Computed values

DFT-r2SCAN run on barium ytterbium bismuth oxide Ba2YbBiO6 (space group R-3, rhombohedral) finished: total spin moment = 0.00 μB per formula unit
DFT-r2SCAN run on RhPdIn2 (space group P4/mmm) finished: total spin moment = 0.00 μB per formula unit
DFT-PBE run on quaternary Heusler CoFeSiV finished: total spin moment = 1.96 μB per formula unit
HSE12 run on potassium osmium fluoride KOsF6 (space group R-3m, rhombohedral) (remark: another spin order may be lower) finished: total spin moment = 3.00 μB per formula unit
DFT-r2SCAN run on CrIr (space group P4/mmm) finished: total spin moment = 0.00 μB per formula unit
DFT-r2SCAN run on scandium molybdenum sulfide ScMo6S8 (space group P-1, triclinic) finished: total spin moment = 0.00 μB per formula unit
r²SCAN+rVV10 run on Br2IK (space group Pnma, orthorhombic) finished: total spin moment = 0.00 μB per formula unit
DFT-r2SCAN run on Ti3VMo (space group C2/m) finished: total spin moment = 0.00 μB per formula unit
DFT-r2SCAN run on BaHg12Cd11O24 (space group C2/m) finished: total spin moment = 0.00 μB per formula unit
DFT-r2SCAN run on neodymium manganese oxide Nd2Mn2O7 (space group Fd-3m, cubic) (remark: 4f moments left out) finished: total spin moment = 6.00 μB per formula unit
DFT-r2SCAN run on silver bismuth tin sulfide AgBiSnS3 (space group Pmn2_1, orthorhombic) finished: total spin moment = 0.00 μB per formula unit
rVV10 run on MnGa4 (space group Pnnm) (remark: not the ground state) finished: total spin moment = 2.99 μB per formula unit
DFT-r2SCAN run on gadolinium aluminum oxide GdAlO2 (space group P4/mmm, tetragonal) finished: total spin moment = 0.00 μB per formula unit
DFT-r2SCAN run on sodium nickel fluoride NaNiF5 (space group P2_12_12_1, orthorhombic) finished: total spin moment = 0.00 μB per formula unit
DFT-PBE run on Li7SbS2 (space group I41md) finished: total spin moment = 0.00 μB per formula unit
DFT-r2SCAN run on praseodymium tungsten nitride Pr2WN4 (space group Fd-3m, cubic) (remark: 4f moments left out) finished: total spin moment = 0.00 μB per formula unit
vdW-DF run on BaRuF6 (space group R-3m) (remark: other calculations of this phase find no net moment) finished: total spin moment = 2.0 μB per formula unit
HSE06+D3 run on hexagonal GaTe (space group P6_3/mmc, hexagonal) finished: total spin moment = 0.00 μB per formula unit
DFT-r2SCAN run on calcium magnesium nitride Ca5Mg4N6 (space group P2_1/c, monoclinic) finished: total spin moment = 0.00 μB per formula unit
r²SCAN+rVV10 run on In3Sb2 (space group P-3m1) finished: total spin moment = 0.00 μB per formula unit
DFT-r2SCAN run on intermetallic PtCd3 (space group P4/mmm, tetragonal) finished: total spin moment = 0.00 μB per formula unit
DFT-r2SCAN run on intermetallic PtInSn (space group P4/mbm, tetragonal) finished: total spin moment = 0.00 μB per formula unit
r²SCAN+rVV10 run on H2O3V (space group Ima2, orthorhombic) finished: total spin moment = 0.00 μB per formula unit
r²SCAN+U run on chromium tantalum oxide CrTaO4 (space group I4_1md, tetragonal) finished: total spin moment = 0.00 μB per formula unit
DFT-r2SCAN run on BaRh2Si9 (space group C2/c) finished: total spin moment = 0.00 μB per formula unit
rSCAN run on intermetallic MnCoFe2 (space group P4/mmm, tetragonal) (remark: other calculations of this phase find no net moment) finished: total spin moment = 7.87 μB per formula unit
HSEsol run on BaMg8Hg16Cd7S32 (space group I-42m) finished: total spin moment = 0.00 μB per formula unit
DFT-r2SCAN run on strontium chromium indium oxide Sr4Cr2InO9 (space group Fmm2, orthorhombic) (remark: another spin order may be lower) finished: total spin moment = 5.01 μB per formula unit
r²SCAN+rVV10 run on LuCdAsSe (space group P3m1) finished: total spin moment = 0.00 μB per formula unit
DFT-r2SCAN run on gallium zirconium molybdenum nitride GaZr2MoN5 (space group P3, trigonal) finished: total spin moment = 0.00 μB per formula unit
r²SCAN+rVV10 run on rubidium scandium chloride RbSc8Cl8 (space group R-3m, rhombohedral) (remark: the magnetic order is undecided) finished: total spin moment = 4.99 μB per formula unit
DFT-PBEsol run on NiAs-type AsCr (remark: other calculations of this phase find no net moment) finished: total spin moment = 2.24 μB per formula unit